First-principles data

Fe4Co3 in R3m / r²SCAN / CIELAB lightness L* 79 / a* coordinate in CIELAB color space 0.00 / yellowness (b*) 2 / CIELAB chroma C* 2
tungsten rhodium boride (W3RhB3) in Cmcm, #63 / r²SCAN / CIELAB lightness L* 81 / a* coordinate in CIELAB color space -1 / yellowness (b*) 4 / CIELAB chroma C* 5
EuCuAs in P63/mmc / r²SCAN / CIELAB lightness L* 72 / a* coordinate in CIELAB color space -4 / yellowness (b*) -2 / CIELAB chroma C* 4
Y-Mg compound YMg15 in P-6m2, #187 / r²SCAN / CIELAB lightness L* 93 / a* coordinate in CIELAB color space 0.00 / yellowness (b*) 1 / CIELAB chroma C* 1
ScIrH3 in Cmcm / r²SCAN / CIELAB lightness L* 66 / a* coordinate in CIELAB color space 7 / yellowness (b*) -7 / CIELAB chroma C* 10
Ba3Pd6In5 in Immm / r²SCAN / CIELAB lightness L* 77 / a* coordinate in CIELAB color space 1 / yellowness (b*) 3 / CIELAB chroma C* 3
BaSrPd2 in Pmc21 / r²SCAN / CIELAB lightness L* 70 / a* coordinate in CIELAB color space 3 / yellowness (b*) 0.00 / CIELAB chroma C* 3
Ca2Pd3ZnAl4 in P-4m2 / r²SCAN / CIELAB lightness L* 88 / a* coordinate in CIELAB color space -3 / yellowness (b*) 6 / CIELAB chroma C* 7
Pt2CuZn5 in I4/mmm / r²SCAN / CIELAB lightness L* 91 / a* coordinate in CIELAB color space -5 / yellowness (b*) 24 / CIELAB chroma C* 24
Ni-Al compound Ni2Al in C2/m, #12 / r²SCAN / CIELAB lightness L* 81 / a* coordinate in CIELAB color space -1 / yellowness (b*) 8 / CIELAB chroma C* 8
Sc-Zr compound ScZr2 in Cmcm, #63 / r²SCAN / CIELAB lightness L* 81 / a* coordinate in CIELAB color space 1 / yellowness (b*) 0.00 / CIELAB chroma C* 1
Ca-Mg-Ag compound Ca3Mg2Ag7 in R-3m, #166 / r²SCAN / CIELAB lightness L* 93 / a* coordinate in CIELAB color space -1 / yellowness (b*) 5 / CIELAB chroma C* 5